Simulation summary

Formula	Space group	Theory	Result
cubic InTa3	Pm-3n	PET-OMat-S (machine-learned potential)	unit cell volume (Z = 2) 150.6 Å³; volume per atom 18.82 Å³
cubic ZnCo2Fe	Fm-3m	PBEsol	volume of the unit cell 176.3 Å³; number of atoms in the cell 16